First-principles data

We ran r2SCAN meta-GGA on Lu5Pd2Sb (I4/mcm) (remark: metallic, and in good metals electrons carry most of the heat) and found that its Pugh's ratio B/G is 2.62, its longitudinal sound velocity vL is 3.34 km/s, its transverse sound velocity is 1.68 km/s, its Debye velocity is 1.89 km/s, its θ_Debye is 195 K and its amorphous limit of the lattice thermal conductivity is 0.45 W/m-K.

When Ca2ScInO5 (Cmc21) is calculated with r2SCAN meta-GGA, the Pugh's ratio B/G is 2.22, the longitudinal sound velocity vL is 5.48 km/s, the transverse sound velocity is 2.91 km/s, the Debye velocity is 3.25 km/s, the θ_Debye is 406 K and the amorphous limit of the lattice thermal conductivity is 1.1 W/m-K.

We ran r2SCAN meta-GGA on LiMo2SbO8 (C2/c) and found that its Pugh's ratio B/G is 1.48, its longitudinal sound velocity vL is 4.95 km/s, its transverse sound velocity is 2.95 km/s, its Debye velocity is 3.27 km/s, its θ_Debye is 422 K and its amorphous limit of the lattice thermal conductivity is 1.1 W/m-K.

When ZrMn2Si2 (I4/mmm) is calculated with r2SCAN meta-GGA (remark: metallic, and in good metals electrons carry most of the heat), the Pugh's ratio B/G is 1.65, the longitudinal sound velocity vL is 6.90 km/s, the transverse sound velocity is 3.99 km/s, the Debye velocity is 4.43 km/s, the θ_Debye is 542 K and the amorphous limit of the lattice thermal conductivity is 1.4 W/m-K.

When SrTa4O11 (P6322) is calculated with r2SCAN meta-GGA, the Pugh's ratio B/G is 5.13, the longitudinal sound velocity vL is 5.51 km/s, the transverse sound velocity is 2.17 km/s, the Debye velocity is 2.46 km/s, the θ_Debye is 310 K and the amorphous limit of the lattice thermal conductivity is 0.98 W/m-K.

When Tm2Ni2In (Cmmm) is calculated with r2SCAN meta-GGA (remark: metallic, and in good metals electrons carry most of the heat), the Pugh's ratio B/G is 2.13, the longitudinal sound velocity vL is 3.86 km/s, the transverse sound velocity is 2.08 km/s, the Debye velocity is 2.32 km/s, the θ_Debye is 257 K and the amorphous limit of the lattice thermal conductivity is 0.62 W/m-K.

When alpha-ZnP2O6 (C2/c) is calculated with r2SCAN meta-GGA, the Pugh's ratio B/G is 1.91, the longitudinal sound velocity vL is 6.37 km/s, the transverse sound velocity is 3.54 km/s, the Debye velocity is 3.94 km/s, the θ_Debye is 522 K and the amorphous limit of the lattice thermal conductivity is 1.5 W/m-K.

When La2CoPdO6 (P21/c) is calculated with r²SCAN+U, the Pugh's ratio B/G is 2.76, the longitudinal sound velocity vL is 5.78 km/s, the transverse sound velocity is 2.86 km/s, the Debye velocity is 3.21 km/s, the θ_Debye is 412 K and the amorphous limit of the lattice thermal conductivity is 1.2 W/m-K.

We ran r2SCAN meta-GGA on Ba7In10 (R-3m) (remark: metallic, and in good metals electrons carry most of the heat) and found that its Pugh's ratio B/G is 1.66, its longitudinal sound velocity vL is 3.02 km/s, its transverse sound velocity is 1.74 km/s, its Debye velocity is 1.94 km/s, its θ_Debye is 176 K and its amorphous limit of the lattice thermal conductivity is 0.34 W/m-K.

When DyPd2Ga (Pnma) is calculated with r2SCAN meta-GGA (remark: metallic, and in good metals electrons carry most of the heat), the Pugh's ratio B/G is 3.45, the longitudinal sound velocity vL is 4.04 km/s, the transverse sound velocity is 1.85 km/s, the Debye velocity is 2.08 km/s, the θ_Debye is 236 K and the amorphous limit of the lattice thermal conductivity is 0.63 W/m-K.

When Mg2CdZn2Se5 (Imm2) is calculated with r²SCAN+rVV10, the Pugh's ratio B/G is 2.83, the longitudinal sound velocity vL is 4.30 km/s, the transverse sound velocity is 2.11 km/s, the Debye velocity is 2.37 km/s, the θ_Debye is 241 K and the amorphous limit of the lattice thermal conductivity is 0.55 W/m-K.

We ran r²SCAN+rVV10 on RbZnO (Immm) and found that its Pugh's ratio B/G is 3.20, its longitudinal sound velocity vL is 3.43 km/s, its transverse sound velocity is 1.61 km/s, its Debye velocity is 1.81 km/s, its θ_Debye is 186 K and its amorphous limit of the lattice thermal conductivity is 0.44 W/m-K.

We ran r2SCAN meta-GGA on Zr6RhSe2 (P-62m) (remark: metallic, and in good metals electrons carry most of the heat) and found that its Pugh's ratio B/G is 2.00, its longitudinal sound velocity vL is 5.35 km/s, its transverse sound velocity is 2.93 km/s, its Debye velocity is 3.27 km/s, its θ_Debye is 359 K and its amorphous limit of the lattice thermal conductivity is 0.85 W/m-K.

We ran r2SCAN meta-GGA on Gd2W2O9 (P21/c) and found that its Pugh's ratio B/G is 2.26, its longitudinal sound velocity vL is 4.97 km/s, its transverse sound velocity is 2.62 km/s, its Debye velocity is 2.93 km/s, its θ_Debye is 377 K and its amorphous limit of the lattice thermal conductivity is 1.1 W/m-K.

When Ba7Fe6S14 (C2/c) is calculated with r²SCAN+rVV10, the Pugh's ratio B/G is 2.49, the longitudinal sound velocity vL is 4.00 km/s, the transverse sound velocity is 2.05 km/s, the Debye velocity is 2.29 km/s, the θ_Debye is 233 K and the amorphous limit of the lattice thermal conductivity is 0.52 W/m-K.

When Pd2AuSb (Fm-3m) is calculated with r2SCAN meta-GGA (remark: metallic, and in good metals electrons carry most of the heat), the Pugh's ratio B/G is 7.15, the longitudinal sound velocity vL is 3.69 km/s, the transverse sound velocity is 1.27 km/s, the Debye velocity is 1.44 km/s, the θ_Debye is 166 K and the amorphous limit of the lattice thermal conductivity is 0.52 W/m-K.

When Na(CH4ON2)Cl·H2O (C2) is calculated with r²SCAN+rVV10, the Pugh's ratio B/G is 2.37, the longitudinal sound velocity vL is 4.34 km/s, the transverse sound velocity is 2.26 km/s, the Debye velocity is 2.53 km/s, the θ_Debye is 341 K and the amorphous limit of the lattice thermal conductivity is 1.0 W/m-K.

When BaInAl (C2/m) is calculated with r2SCAN meta-GGA (remark: metallic, and in good metals electrons carry most of the heat), the Pugh's ratio B/G is 1.29, the longitudinal sound velocity vL is 3.79 km/s, the transverse sound velocity is 2.34 km/s, the Debye velocity is 2.58 km/s, the θ_Debye is 248 K and the amorphous limit of the lattice thermal conductivity is 0.49 W/m-K.

When Sc4IrAg3 (R-3m) is calculated with r2SCAN meta-GGA (remark: metallic, and in good metals electrons carry most of the heat), the Pugh's ratio B/G is 2.91, the longitudinal sound velocity vL is 4.48 km/s, the transverse sound velocity is 2.17 km/s, the Debye velocity is 2.44 km/s, the θ_Debye is 273 K and the amorphous limit of the lattice thermal conductivity is 0.69 W/m-K.

Experimentally, Tl4PbTe3 (I4/mcm) has a Debye temperature of 120 K (polycrystal, hot-pressed). When Tl4PbTe3 (I4/mcm) is calculated with r²SCAN+rVV10, the Pugh's ratio B/G is 1.85, the longitudinal sound velocity vL is 2.51 km/s, the transverse sound velocity is 1.41 km/s, the Debye velocity is 1.57 km/s, the θ_Debye is 146 K and the amorphous limit of the lattice thermal conductivity is 0.29 W/m-K.

We ran r²SCAN+rVV10 on MgIn2Te2Se2 (C2) and found that its Pugh's ratio B/G is 2.00, its longitudinal sound velocity vL is 3.17 km/s, its transverse sound velocity is 1.74 km/s, its Debye velocity is 1.94 km/s, its θ_Debye is 182 K and its amorphous limit of the lattice thermal conductivity is 0.37 W/m-K.

When Cd4Te3Se (Pmm2) is calculated with r²SCAN+rVV10, the Pugh's ratio B/G is 3.26, the longitudinal sound velocity vL is 3.32 km/s, the transverse sound velocity is 1.55 km/s, the Debye velocity is 1.74 km/s, the θ_Debye is 162 K and the amorphous limit of the lattice thermal conductivity is 0.35 W/m-K.

When YPtGa3 (I4mm) is calculated with r2SCAN meta-GGA (remark: metallic, and in good metals electrons carry most of the heat), the Pugh's ratio B/G is 3.14, the longitudinal sound velocity vL is 4.14 km/s, the transverse sound velocity is 1.96 km/s, the Debye velocity is 2.20 km/s, the θ_Debye is 247 K and the amorphous limit of the lattice thermal conductivity is 0.63 W/m-K.

We ran r²SCAN+rVV10 on C3H10CaCl2N2O4 (P-1) and found that its Pugh's ratio B/G is 2.48, its longitudinal sound velocity vL is 4.28 km/s, its transverse sound velocity is 2.19 km/s, its Debye velocity is 2.45 km/s, its θ_Debye is 330 K and its amorphous limit of the lattice thermal conductivity is 0.98 W/m-K.